Calculated properties

We ran derived from HSE06 and from an estimate of the branch point (r2SCAN) on Ge-I and found that its shifted height of the branch point above the conduction-band bottom is -0.89 eV.